Computed values

ScHfPd<sub>2</sub> [Fm-3m] was studied in r²SCAN, where its energy above the hull (EAH) equals 51 meV atom⁻¹, its E<sub>coh</sub> equals 5.39 eV per atom, its electronic DOS g(E<sub>F</sub>) equals 0.84 per eV per atom, its unenhanced Sommerfeld coefficient γ equals 7.92 mJ/(mol K²), its density equals 10.05 g/cm^3 and its ΔE<sub>f</sub> with SOC equals -0.746 eV per atom.

Ba3Zn2In2 [C2/m] was studied in r²SCAN, where its energy above the hull (EAH) equals 59 meV atom⁻¹, its E<sub>coh</sub> equals 2.35 eV per atom, its electronic DOS g(E<sub>F</sub>) equals 0.54 per eV per atom, its unenhanced Sommerfeld coefficient γ equals 8.96 mJ/(mol K²) and its density equals 5.19 g/cm^3.